DFT results

| compound | theory | remark | formation energy per atom (ΔEf) [eV atom⁻¹] |
|---|---|---|---|
| a-Ge27Se47.5Si8Te17.6 | r2SCAN+D3 | a learned potential made the glass | -0.160 |
| a-Ga14Ge17S50Sb19 | r2SCAN+D3 | a learned potential made the glass | -0.329 |
| a-SiAlOxNy (Si:Al = 95:5, O:N = 63:37) | r2SCAN | a learned potential made the glass | -2.112 |
| amorphous Si-Y-Ta-O (cation ratio Si:Y:Ta = 77:14:9) | r2SCAN | a learned potential made the glass | -3.015 |
| a-SiScLaOxNy (Si:Sc:La = 64:22:14, O:N = 73:27) | r2SCAN | a learned potential made the glass | -2.656 |
| a-SiAlOxNy (Si:Al = 75:25, O:N = 75:25) | r2SCAN | a learned potential made the glass | -2.389 |